{"formula": "In₆TeSe₂S₃", "sg": "No. 156", "case": "-2% uniaxial strain along [11-20]", "xc": "r²SCAN+D3(BJ)", "energy relative to the unstrained cell [meV/atom]": 2.402, "uniaxial stress, positive in tension [GPa]": -1.327}